{"formula": "orthorhombic Sc3BN4", "sg": "Imm2, orthorhombic", "xc": "DFT (r2SCAN)", "unit cell volume [Å³]": 198.6, "number of atoms in the cell": 16}
{"formula": "monoclinic BaCu2InSe3S", "sg": "Cm, monoclinic", "xc": "DFT (r2SCAN)", "unit cell volume (16 atoms) [Å³]": 394.1}
{"formula": "orthorhombic Ta8Cd2C4AsP", "sg": "Imm2, orthorhombic", "xc": "PET-MAD-S 1.6 (machine-learned potential)", "unit cell volume (Z = 2) [Å³]": 471.8}
{"formula": "orthorhombic KCaBr3", "sg": "Cmcm, orthorhombic", "xc": "DFT (PBE)", "unit cell volume [Å³]": 674.8, "number of atoms in the cell": 20}